{"formula": "zirconium tantalum carbide (ZrTaC₂)", "sg": "R3̄m", "xc": "r²SCAN, quasi-harmonic to first order, at constant pressure, with the electrons' part, if any", "Cp(300 K) from r2SCAN [J/(mol K)]": 76.4}
{"formula": "titanium sulfide (Ti₃S)", "sg": "Cmcm", "case": "(110) surface plane, 9.4 Å thick film", "xc": "PBEsol+DMFT", "Sommerfeld coefficient [mJ/(mol K²)]": 10.376}
{"formula": "intermetallic HfZr₄Zn", "sg": "P4/mmm", "xc": "DFT-r2SCAN", "formation energy relative to the convex hull [meV/atom]": 65, "cohesive energy [eV atom⁻¹]": 5.16, "Fermi-level density of states [per eV per atom]": 1.38, "bare electronic specific heat coefficient γ [mJ/(mol K²)]": 19.50, "density [g cm⁻³]": 7.79, "formation energy per atom including spin-orbit coupling [eV atom⁻¹]": -0.060}
{"formula": "intermetallic Sc₂IrAuGa₄", "sg": "Amm2", "xc": "DFT-r2SCAN", "formation energy relative to the convex hull [meV/atom]": 20, "cohesive energy [eV atom⁻¹]": 4.48, "Fermi-level density of states [per eV per atom]": 0.36, "bare electronic specific heat coefficient γ [mJ/(mol K²)]": 6.72, "density [g cm⁻³]": 9.21, "formation energy per atom including spin-orbit coupling [eV atom⁻¹]": -0.741}
{"formula": "intermetallic Ca₂Pd₂GaAl", "sg": "Ibam", "xc": "DFT-r2SCAN", "formation energy relative to the convex hull [meV/atom]": 82, "cohesive energy [eV atom⁻¹]": 3.83, "Fermi-level density of states [per eV per atom]": 0.53, "bare electronic specific heat coefficient γ [mJ/(mol K²)]": 7.44, "density [g cm⁻³]": 5.04}
{"formula": "intermetallic Y₃Mg₃Ir₂Au", "sg": "P6̄2m", "xc": "DFT-r2SCAN", "formation energy relative to the convex hull [meV/atom]": 8, "cohesive energy [eV atom⁻¹]": 4.62, "Fermi-level density of states [per eV per atom]": 0.61, "bare electronic specific heat coefficient γ [mJ/(mol K²)]": 12.87, "density [g cm⁻³]": 8.06, "formation energy per atom including spin-orbit coupling [eV atom⁻¹]": -0.713}
{"formula": "palladium silicide (Pd₃Si₄)", "sg": "C2/m", "case": "biaxially strained by +1% in the (100) plane", "xc": "PBEsol+DMFT", "Sommerfeld coefficient [mJ/(mol K²)]": 5.236}
{"formula": "LuScSi2O7", "sg": "C2", "xc": "PET-OMAD-S (machine-learned potential)", "direction-averaged CLTE at 300 K [ppm/°C]": 4.193, "mean Gruneisen parameter ⟨γ⟩ (300 K)": 0.721, "heat capacity at constant pressure (300 K) [J/(mol K)]": 191.5, "absolute entropy at 298.15 K [J/(mol K)]": 190.2}
{"formula": "intermetallic Ta₅TiIn₂", "sg": "I4/mmm", "xc": "PBEsol+DMFT", "Sommerfeld coefficient [mJ/(mol K²)]": 10.032}
{"formula": "VW₃CN₃", "sg": "P3m1", "xc": "PBEsol+DMFT", "Sommerfeld coefficient [mJ/(mol K²)]": 8.352}
{"formula": "InAl3P4", "sg": "Pm", "xc": "DFT-PBEsol", "minimum optical phonon frequency ω_min at the Γ point (imaginary modes negative) [1/cm]": 64.18, "direction-averaged CLTE at 300 K [ppm/°C]": 3.350, "mean Gruneisen parameter ⟨γ⟩ (300 K)": 0.501, "heat capacity at constant pressure (300 K) [J/(mol K)]": 169.76, "absolute entropy at 298.15 K [J/(mol K)]": 190.56}
{"formula": "intermetallic Rh₄Cu₅", "sg": "I4/mmm", "xc": "DFT-r2SCAN", "formation energy relative to the convex hull [meV/atom]": 68, "cohesive energy [eV atom⁻¹]": 4.51, "Fermi-level density of states [per eV per atom]": 1.09, "bare electronic specific heat coefficient γ [mJ/(mol K²)]": 23.13, "density [g cm⁻³]": 10.67}
{"formula": "Pt₃GeBi₅", "sg": "P31m", "xc": "r²SCAN+rVV10", "formation energy relative to the convex hull [meV/atom]": 75, "cohesive energy [eV atom⁻¹]": 4.13, "Fermi-level density of states [per eV per atom]": 0.40, "bare electronic specific heat coefficient γ [mJ/(mol K²)]": 8.46, "density [g cm⁻³]": 12.72, "formation energy per atom including spin-orbit coupling [eV atom⁻¹]": -0.156}
{"formula": "intermetallic VWAl", "sg": "P3m1", "xc": "DFT-r2SCAN", "cohesive energy [eV atom⁻¹]": 5.59, "Fermi-level density of states [per eV per atom]": 0.31, "bare electronic specific heat coefficient γ [mJ/(mol K²)]": 2.19, "density [g cm⁻³]": 9.88, "formation energy per atom including spin-orbit coupling [eV atom⁻¹]": -0.166}
{"formula": "gallium zirconium nitride (GaZr₄N₃)", "sg": "P6₃/mmc", "xc": "DFT-r2SCAN", "formation energy relative to the convex hull [meV/atom]": 33, "cohesive energy [eV atom⁻¹]": 6.61, "Fermi-level density of states [per eV per atom]": 0.24, "bare electronic specific heat coefficient γ [mJ/(mol K²)]": 4.56, "density [g cm⁻³]": 7.03}
{"formula": "Mg₂TeSe", "sg": "I4̄2d", "xc": "r²SCAN+rVV10", "CV at 50 K [J/(mol K)]": 32.8, "CV at 100 K [J/(mol K)]": 60.0, "CV at 200 K [J/(mol K)]": 85.2, "CV at 298 K [J/(mol K)]": 92.4, "CV at 600 K [J/(mol K)]": 98.0, "CV at 1000 K [J/(mol K)]": 99.2}
{"formula": "intermetallic WNi₉Ga₂", "sg": "P4/mmm", "xc": "DFT-r2SCAN", "formation energy relative to the convex hull [meV/atom]": 0.0, "cohesive energy [eV atom⁻¹]": 4.85, "Fermi-level density of states [per eV per atom]": 0.26, "bare electronic specific heat coefficient γ [mJ/(mol K²)]": 7.3, "density [g cm⁻³]": 10.49, "formation energy per atom including spin-orbit coupling [eV atom⁻¹]": -0.220}
{"formula": "yttrium gallium silicide (Y₂Ga₃Si₂)", "sg": "C2/m", "xc": "DFT-r2SCAN", "formation energy relative to the convex hull [meV/atom]": 82, "cohesive energy [eV atom⁻¹]": 4.30, "Fermi-level density of states [per eV per atom]": 0.25, "bare electronic specific heat coefficient γ [mJ/(mol K²)]": 4.06, "density [g cm⁻³]": 5.49}
{"formula": "copper chromium oxide (CuCr₄O₁₂)", "sg": "C2", "xc": "r²SCAN+U", "formation energy relative to the convex hull [meV/atom]": 93, "Fermi-level density of states [per eV per atom]": 0.17, "bare electronic specific heat coefficient γ [mJ/(mol K²)]": 7.0, "density [g cm⁻³]": 3.30}
{"formula": "K₃GdAs₂S₈", "sg": "C2/c", "xc": "r²SCAN+rVV10", "CV at 50 K [J/(mol K)]": 116, "CV at 100 K [J/(mol K)]": 210, "CV at 200 K [J/(mol K)]": 291, "CV at 298 K [J/(mol K)]": 319, "CV at 600 K [J/(mol K)]": 342, "CV at 1000 K [J/(mol K)]": 346}
{"formula": "intermetallic SrPdAl", "sg": "P4/nmm", "xc": "DFT-r2SCAN", "formation energy relative to the convex hull [meV/atom]": 28, "cohesive energy [eV atom⁻¹]": 3.81, "Fermi-level density of states [per eV per atom]": 0.61, "bare electronic specific heat coefficient γ [mJ/(mol K²)]": 4.29, "density [g cm⁻³]": 5.02}
{"formula": "intermetallic Ti₃Mn₂Al₃", "sg": "Immm", "xc": "DFT-r2SCAN", "formation energy relative to the convex hull [meV/atom]": 37, "cohesive energy [eV atom⁻¹]": 4.26, "Fermi-level density of states [per eV per atom]": 0.60, "bare electronic specific heat coefficient γ [mJ/(mol K²)]": 11.36, "density [g cm⁻³]": 4.53}
{"formula": "intermetallic ScNiGa₂", "sg": "Cmcm", "case": "(010) surface plane, 4.7 Å thick film", "xc": "PBEsol+DMFT", "Sommerfeld coefficient [mJ/(mol K²)]": 8.908}
{"formula": "ScFeRh2Sb2", "sg": "Pmn21", "xc": "DFT-r2SCAN", "formation energy relative to the convex hull [meV/atom]": 48, "cohesive energy [eV atom⁻¹]": 4.77, "Fermi-level density of states [per eV per atom]": 0.32, "bare electronic specific heat coefficient γ [mJ/(mol K²)]": 4.56, "density [g cm⁻³]": 7.85, "formation energy per atom including spin-orbit coupling [eV atom⁻¹]": -0.651}
{"formula": "cesium potassium manganese bromide (Cs₃KMn₂Br₉)", "sg": "P3̄m1", "xc": "r²SCAN+U+rVV10", "formation energy relative to the convex hull [meV/atom]": 43, "Fermi-level density of states [per eV per atom]": 0.17, "bare electronic specific heat coefficient γ [mJ/(mol K²)]": 6.0, "density [g cm⁻³]": 4.17}
{"formula": "hafnium chromium arsenide (HfCrAs)", "sg": "P6̄2m", "xc": "PBEsol+DMFT", "Sommerfeld coefficient [mJ/(mol K²)]": 7.065}
{"formula": "platinum bismuth telluride (Pt₂Bi₃Te)", "sg": "P3̄m1", "xc": "r²SCAN+rVV10", "formation energy relative to the convex hull [meV/atom]": 22, "cohesive energy [eV atom⁻¹]": 4.03, "Fermi-level density of states [per eV per atom]": 0.43, "bare electronic specific heat coefficient γ [mJ/(mol K²)]": 6.12, "density [g cm⁻³]": 12, "formation energy per atom including spin-orbit coupling [eV atom⁻¹]": -0.269}
{"formula": "intermetallic Pd₂Co₃Ni₂", "sg": "R3m", "case": "biaxially strained by -3% in the (112̄0) plane", "xc": "PBEsol+DMFT", "Sommerfeld coefficient [mJ/(mol K²)]": 147.07}
{"formula": "intermetallic BaPtZn₂Ga", "sg": "Imm2", "xc": "DFT-r2SCAN", "formation energy relative to the convex hull [meV/atom]": 80, "cohesive energy [eV atom⁻¹]": 3.24, "Fermi-level density of states [per eV per atom]": 0.43, "bare electronic specific heat coefficient γ [mJ/(mol K²)]": 5.05, "density [g cm⁻³]": 8.23, "formation energy per atom including spin-orbit coupling [eV atom⁻¹]": -0.522}
{"formula": "CaPd3Al2", "sg": "P6/mmm", "xc": "DFT-r2SCAN", "formation energy relative to the convex hull [meV/atom]": 16, "cohesive energy [eV atom⁻¹]": 4.47, "Fermi-level density of states [per eV per atom]": 0.23, "bare electronic specific heat coefficient γ [mJ/(mol K²)]": 3.30, "density [g cm⁻³]": 6.45}
{"formula": "CoNi2Al2", "case": "(001) film, about 7 Å thick (on the ordered crystal's own axes), with Cu for the outermost Ni", "xc": "PBEsol+DMFT", "Sommerfeld coefficient [mJ/(mol K²)]": 11.490}
{"formula": "yttrium cobalt boride (Y₃Co₁₃B₂)", "sg": "P6/mmm", "xc": "DFT-r2SCAN", "formation energy relative to the convex hull [meV/atom]": 52, "cohesive energy [eV atom⁻¹]": 4.95, "Fermi-level density of states [per eV per atom]": 0.91, "bare electronic specific heat coefficient γ [mJ/(mol K²)]": 38.5, "density [g cm⁻³]": 7.60}